Computed values

At the r2SCAN+rVV10 level, ZrScSr2As4 (P2/m, no. 10) shows an average atomic basin volume of strontium from Bader analysis of 19.1 Å3, an average atomic basin volume of scandium from Bader analysis of 11.5 Å3, an average atomic basin volume of zirconium from Bader analysis of 14.7 Å3 and an average atomic basin volume of arsenic from Bader analysis of 33.8 Å3. At the DFT-HSE06 level, MnUBa2S6 (Fm-3m, no. 225) (under uniaxial strain of +1% in the [110] direction) shows a magnetic moment per atom of 0.50 Bohr magnetons per atom. According to DFT-r2SCAN, Sc2TiGa9 (P4/mmm) has an average Bader charge of Sc of 1.39 e, an average Bader charge of Ti of 1.19 e and an average Bader charge of Ga of -0.44 e. According to DFT-PBEsol, ordered PbS0.8Se0.2 (C2/m, no. 12) has a min. optical phonon freq. at Γ (imag. as negative) of 41.76 cm^-1. At the DFT (LDA) level, SnGeSTe (Pmn21) (remark: doubtful: the gap is so narrow that the bands may be inverted) shows a hole eff. mass (directional harmonic avg.) of 0.210 mₑ. According to DFT-r2SCAN, CaY2ScSe4 (P2/m) has an ε2^inter(0.5 eV) of 37, an ε2^inter(0.75 eV) of 9.7, an ε2^inter(1 eV) of 4.2, an ε2^inter(1.25 eV) of 3.1, an ε2^inter(1.5 eV) of 2.3 and an ε2^inter(2 eV) of 1.3. At the DFT-r2SCAN level, Pb2SiS4 (P21/c, no. 14) shows a ∂Eg/∂p of -130 meV/GPa, a calculated volume deformation potential of the band gap aV of 2.46 eV, a calculated direct-gap volume deformation potential aV of 2.40 eV and a hydrostatic bulk modulus of 18.9 GPa. At the DFT-r2SCAN level, TlK2PO4 (Imm2, no. 44) shows a low-frequency dielectric constant of 18.1. According to DFT-r2SCAN, Hf4YN6 (Cmcm, no. 63) has a Fermi-level density of states g(EF) in the presence of SOC of 0.10 per eV per atom and a binding energy per atom relative to free atoms (SOC included) of 7.14 eV/atom. At the DFT-r2SCAN level, Ir5Rh4Cr4 (I4/m, no. 87) shows an EFG tensor eigenvalue Vzz for Cr of -0.68 ×10²¹ V/m², an asymmetry parameter of the electric field gradient at Cr of 0.79, a Cr quadrupolar coupling magnitude of 2.45 MHz, a highest pure quadrupole resonance frequency of chromium of 1.35 MHz and an EFG tensor eigenvalue Vzz for Rh of 1.59 ×10²¹ V/m². According to DFT-r2SCAN, SnAl2Pd8 (C2/m, no. 12) has a real part ε1 of the complex permittivity for 633 nm light of -6.9 and an ε″(633 nm) of 16. According to DFT-HSE06, half-Heusler RuTaSb has an ε∞ of 16.2, an index of refraction (n) of 4.03, a refractive index anisotropy (Δn) of 0.000, a reflectivity below the band gap of 0.363 and an electronic polarisability of 11.6 Å³ per formula unit. At the DFT-r2SCAN level, OsRuSrO6 (P312, no. 149) shows a Ru atomic magnetic moment μ(Ru) of 1.31 μB and an Os atomic magnetic moment μ(Os) of -1.12 μB. According to DFT-r2SCAN, InSrSi (P63/mmc, no. 194) has a formation energy of -0.45 eV/atom. According to DFT-HSE06, K3WBr2Cl6 (C2/m) has a calculated bandgap of 1.31 eV. At the DFT-r2SCAN level, Ir9Ru2Fe (P4/mmm, no. 123) shows a first-neighbor distance r(Ru–Ir) of 2.68 Å, a first-neighbor distance r(Fe–Ir) of 2.70 Å and an Ir–Ir nearest-neighbor distance of 2.70 Å. At the DFT-HSE06 level, Ce2Tl3LiS6 (C2/m, no. 12) shows a calculated bandgap of 1.51 eV. At the r2SCAN+rVV10 level, ThLi2Cs2Se4 (C2/m, no. 12) shows a volume of 29.9 Å³/atom. At the r2SCAN+U and HSE06 level, KVO(PO4) (P212121) shows a largest thickness-shear coupling k² of 0.9 %, a largest effective transverse piezoelectric coefficient of a clamped film of 0.12 C/m² and a maximum energy harvesting figure of merit of 0.34 GPa. According to DFT-r2SCAN, GaAuV4N2 (P-6m2, no. 187) has an unsigned on-site spin magnetic moment (V, w/ SOC) of 0.69 μB and a net spin magnetisation including spin-orbit coupling of 0.32 μB per formula unit. At the r2SCAN+rVV10 level, NbCu3Te3Se (R3m, no. 160) shows an elastic constant C11 of 78.5 GPa, an elastic constant C12 of 24.8 GPa, an elastic constant C13 of 20.7 GPa, an elastic constant C33 of 65.3 GPa, an elastic constant C44 of 24.8 GPa and an elastic constant C14 of 1.6 GPa. According to r2SCAN with HSE06 band edges, an Al-for-Si substitution in beta-SiB3 (Wyckoff site 8h, x = 0, y = 0.15, z = 0.0) (remark: further charges may be stable) has an E_ZPL (hole capture, initial charge -1) of 1.22 eV, a reorganisation energy λ for hole capture by a centre of charge -1 of 0.19 eV, an average phonon energy for hole capture in charge state -1 of 90 meV, a Huang–Rhys factor (lower bound) for hole capture in the -1 charge state of 2.1, a crossing-point barrier for nonradiative multiphonon hole capture by the center in charge state -1 of 1.38 eV and a vertical emission energy for radiative hole capture by the -1 state of 1.03 eV. According to r2SCAN+rVV10, SrAs2O4 (C2/m, no. 12) has a first-neighbor distance r(As–O) of 1.73 Å and a first-neighbor distance r(Sr–O) of 2.48 Å. According to DFT-r2SCAN, Cr2Ta2C3 (R-3m, no. 166) has a median-to-maximum ratio of the plasma frequencies along the three principal axes of 1, a solar absorptance αs (flat surface) of 40 %, a visible light transmittance of a film 10 nm thick of 19 %, a LSPR quality factor −ε′/ε″ (λ = 633 nm) of 0.26, a reflectivity R(λ = 633 nm) of 68 % and an absolute reflectance anisotropy between polarizations at 633 nm of 3 points.